Simulation summary

compound & symmetry & functional & remark & magnetic moment [μB/formula unit] \\
\hline
Cr$_{2}$Br$_{5}$ & C2/c, monoclinic & PBE & another spin order may be lower & 7.0 \\
CrFe3O6 & R3 & LDA & other calculations of this phase find no net moment & 2.00 \\